- HfTaC in Pnma: r2SCAN meta-GGA conventional cell volume (Z = 4) 179.2 Å³
- tetragonal Re2ZnAl in #123: SevenNet-l3i5 (machine-learned potential) conventional cell volume (4 atoms) 58.70 Å³, volume per atom 14.67 Å³